Simulation summary

Crystal	Space group	Functional	Superconducting gap [meV]	London penetration depth [nm]	Coherence length [nm]	Sommerfeld coefficient with phonon enhancement [mJ/(K² mol of formula units)]	States of both spins at Fermi level [per eV per atom]	Plasma energy [eV]
orthorhombic NbTe3	Cmcm, orthorhombic	PBEsol+SOC	0.063	82	970	6.3	0.47	2.9